Computed values

RbKC2 (Pnma), (010) surface, 8.6 Å film by SCAN+rVV10 (remark: doubtful: it includes the strain energy of another functional's geometry) => surface energy 0.34 J/m²
BaCd2Ge2 (I4/mmm) by DFT-r2SCAN => shear modulus 27.1 GPa, Young's modulus 69.3 GPa, Poisson ratio 0.28, density 6.71 g/cm³, hydrostatic bulk modulus 51.6 GPa, universal anisotropy index 0.24
Ba5Ca2 (I4/mmm) by DFT-r2SCAN => density 3.06 g/cm³
Ce(H2PO2)3·H2O (P-1) by r2SCAN+rVV10 => site moments (Ce) 0.95 μB
SrLa2Co (R3m) by DFT-r2SCAN => bulk modulus 22 GPa
Rb3NpF7 (Cm) by DFT-r2SCAN => energy of formation -3.50 eV per atom
phase A (Mg7Si2O8(OH)6) by DFT-HSE06 => computed least direct gap 6.85 eV, computed band gap with spin-orbit coupling 6.71 eV
CuAlOSe (P4/nmm), holes by HSE06 with spin–orbit coupling => Seebeck coefficient at 300 K (doping 1e+18 per cm³) 56 μV/K, Seebeck coefficient at 300 K (doping 1e+19 per cm³) 57 μV/K, Seebeck coefficient at 300 K (doping 1e+20 per cm³) 63 μV/K, Seebeck coefficient at 300 K (doping 1e+21 per cm³) 60 μV/K
C15 NbCr2 (Fd-3m), chromium-site palladium (PdCr), 1 in 16 by HSEsol => density of states within about 0.4 eV of the Fermi level 0.716 states/eV per atom
AsSBr (P2_1/m) by HSE03 => computed band gap 1.74 eV [lab value: AsSBr (phase not stated): optical gap 2.67 eV (absorption edge)]
C10H12P2O4 (P-1), at 0.5 GPa by DFT (LDA) => hole mass (harmonic mean over directions) 1.943 m_e
SrF2 (110) (Fm-3m)/RbYS2 (10-14) (R-3m) interface, coincidence cell 2 by r2SCAN+rVV10 with HSE06 band edges => valence offset (film less substrate) -4.71 eV, conduction offset (film less substrate) 1.14 eV
sodium hexafluoroindate (Na3InF6) (P2_1/c) by DFT-r2SCAN => shear modulus 23 GPa, Young's modulus 60 GPa
LiPb2GaCl6 (R3) by r2SCAN+rVV10 => energy above hull 118 meV/atom, cohesive energy 3.25 eV/atom, density 4.21 g/cm³, formation energy with spin-orbit coupling -1.317 eV/atom
ScMgPt4Ga2 (P4/mmm) by DFT-r2SCAN => unscreened plasma energy of free electrons 6.14 eV, least unscreened plasma energy over polarisations 2.26 eV, lowest plasmon 13.52 eV, plasmonic quality −ε1/ε2 at 633 nm 0.32, sunlight absorbed by an opaque piece 37 %, daylight through a 10 nm film 31 %
Y3RuGe2 (Pnma) by DFT-r2SCAN => field gradient Vzz (Ru) 14.4 ×10²¹ V/m², field gradient's asymmetry (Ru) 0.38, quadrupole coupling size (Ru) 160 MHz, highest NQR line (Ru) 46.6 MHz
BaCrS2(100) surface (P4/nmm), 11.4 Å film by DFT-HSE06 => surface ionization energy 3.81 eV
Ca2YTe3 (Immm) by r2SCAN+rVV10 => interband ε2 (3 eV) 2.8, interband ε2 (5 eV) 8.3
Y2MgFeC (P4/mmm) by DFT-r2SCAN => permittivity at 633 nm (ε1) 5.6, permittivity at 633 nm (ε2) 19
MnGeS3 (P2_1/c) by r2SCAN+rVV10 => vibrational free energy (50 K) 40 meV/atom, vibrational free energy (100 K) 37 meV/atom, vibrational free energy (200 K) 20 meV/atom, vibrational free energy (298 K) -6 meV/atom, vibrational free energy (600 K) -128 meV/atom, vibrational free energy (1000 K) -348 meV/atom
In2Ga3NAs4 (R3m), +1% biaxial strain in the (0001) plane by r2SCAN+rVV10 => volume 22.4 Å³ per atom
Mg2RuH6 (Fm-3m), +2% uniaxial strain along [111], other dimensions held by DFT (LDA) => computed band gap 2.96 eV
ZrRh (Cmcm) by r2SCAN with the coupling to phonons => Sommerfeld coefficient γ in r2SCAN, with any correction for spin-orbit coupling 2.35 mJ/(mol K²)
Si2N2O (Cmc21), Al on Si's site next to C on N's site by DFT-HSE06 (remark: the host may rearrange around Al_Si–C_N(+2); shallow levels aren't counted) => highest stable charge 2 e